Computed values

- 4H-carborundum, Sc–Ge complex (ScSi–GeSi): r2SCAN lowest energy found relative to the nearest pair (charge -1, 4.36 Å apart) -0.08 eV